RbLiMoO4 (space group Cc) by r²SCAN shifted to the HSE06 gap => refractive index in the long-wavelength limit 1.71, electronic dielectric constant 2.94, n at 589 nm 1.74, Δn (long-wavelength limit) 0.003, birefringence at a wavelength of 589 nm 0.003, Abbe number (νd) 34
RbLiLa2Se4 (space group Cmcm), at 300 K by r²SCAN+rVV10 => phonon frequency below which 50% of the heat is carried for a grain size of 100 nm 49 cm-1, phonon frequency below which 90% of the heat is carried for a grain size of 100 nm 118 cm-1
NiTi2As2 (space group P63/mmc, no. 194) by r2SCAN => imaginary dielectric function ε2 (interband only) at 0.5 eV 73, imaginary dielectric function ε2 (interband only) at 0.75 eV 50, imaginary dielectric function ε2 (interband only) at 1 eV 36, imaginary dielectric function ε2 (interband only) at 1.25 eV 27, imaginary dielectric function ε2 (interband only) at 1.5 eV 22, imaginary dielectric function ε2 (interband only) at 2 eV 19
IrGdSi3 (space group I4mm, no. 107) by r2SCAN => DOS at the Fermi level 0.27 per eV per atom
Ca6SbAs2I3 (space group C2/m, no. 12) by r²SCAN+rVV10 => energy above the convex hull 10 meV atom⁻¹, cohesive energy (E_coh) 3.80 eV atom⁻¹, mass per unit volume 3.90 g cm⁻³, DFT+SOC formation energy -1.583 eV atom⁻¹
In2Rh5Zr (space group I4/mmm, no. 139) by r2SCAN => number of electrons in occupied 5p states per In atom 2.1, mean energy of the filled indium 5p states measured from the Fermi level -4.17 eV
Al4PAs3 (space group R3m, no. 160), (0001) in-plane biaxial strain of -1% by PET-OMAD-S (machine-learned potential) => directionally averaged lattice thermal conductivity κL at room temperature 42.29 W/(m·K), κph(300 K) perpendicular to the c axis 46.86 W/(m·K), Tr(κL)/3 at room temperature with zero isotopic mass variance 42.29 W/(m·K)
BiNaO2 (space group C2/c, no. 15) by r2SCAN => Bader partial charge averaged over Na sites 0.88 e, Bader partial charge averaged over Bi sites 1.75 e, Bader partial charge averaged over O sites -1.31 e
Ba2Mg12Ag5 (space group R-3m) by r2SCAN => DOS at the Fermi level 0.44 per eV per atom
InGeBiS (space group P3m1, no. 156) by r²SCAN+D3(BJ) => formation energy -0.27 eV atom⁻¹
Ti5In2Bi (space group I4/mmm) by r2SCAN (remark: With all its spins parallel, the crystal lies 7.7 meV per spin above this order in r2SCAN, which is far less than in the model. So its spins don't follow the model, and none of these values can be relied on) => Curie–Weiss θ -61 K
OsCuLi4O6 (space group C2, no. 5) by r2SCAN => electron effective mass at 4° from [101] 1.3 mₑ, electron mass parallel to the b-axis 3.7 mₑ, electron effective mass at 3° from [10−1] 6.5 mₑ